Computed values

Task: estimate the r²SCAN+rVV10 result for Na₃Nd₃Se₈Zr (#166).
Answer: CBM effective mass 0.63 m0

Task: estimate the r²SCAN+D3(BJ)-ATM result for Ba3SiSeS3O (R3m).
Answer: CBM effective mass 0.72 m0

Q: What does r²SCAN+U+rVV10 give for Cl₅HgMnTl (#15)?
A: The CBM effective mass is 1.80 m0.

Q: What does r²SCAN+rVV10 give for C₁₆H₂₀O (#4)?
A: The CBM effective mass is 3.50 m0.